Calculated properties

CdI2-type RhTe2 / r2SCAN+rVV10 / S11 + S12 at 0 K 7.37 1/TPa / s13(0 K) -4.27 1/TPa / s33(0 K) 21.4 1/TPa
VS (P63/mmc) / r²SCAN / S11 + S12 at 0 K 6.83 1/TPa / s13(0 K) -2.58 1/TPa / s33(0 K) 7.33 1/TPa